Simulation summary

In2PAs [R3m] | PBE | cell volume V (hexagonal axes) 336.1 Å³ | number of formula units Z 3
PbHgSeTe [P63mc] | PBE+D3(BJ) | unit cell volume (8 atoms) 281.7 Å³
cubic CsK2Sb | r2SCAN+rVV10 | cell volume (Z = 4) 624.3 Å³
SrCoPdO6 [P312] | N12 | unit-cell volume (Z = 1) 115.8 Å³
Bi6 O12 U1 [R-3, rhombohedral] | r2SCAN | unit cell volume (hexagonal axes, 57 atoms) 936.5 Å³ | volume per atom 16.43 Å³
Na4 Np1 Sc3 Se8 [R-3m, rhombohedral] | r2SCAN | unit-cell volume (hexagonal axes) 1155 Å³ | number of atoms in the cell 48 | volume per atom 24.07 Å³
Dy1 Na1 Pb2 [P4/mmm, tetragonal] | r2SCAN | unit cell volume (Z = 1) 113.4 Å³
Ac2 Al1 P3 [Pnma, orthorhombic] | r2SCAN | volume of the unit cell (Z = 4) 617.8 Å³
B1 Cl1 Cu1 Lu3 S6 [P6_3mc, hexagonal] | r2SCANh | volume of the conventional unit cell (Z = 2) 482.2 Å³
Co2 Fe1 Pd3 [Pmm2, orthorhombic] | AM05 | cell volume 76.78 Å³ | number of formula units Z 1
Al2 Cu1 Mg1 Pd2 Y3 [Amm2, orthorhombic] | PBEsol | cell volume V (18 atoms) 353.6 Å³ | volume per atom 19.64 Å³
La2BiAlO6 [P4/mmm] | PBEsol | unit cell volume 139.2 Å³ | number of formula units Z 1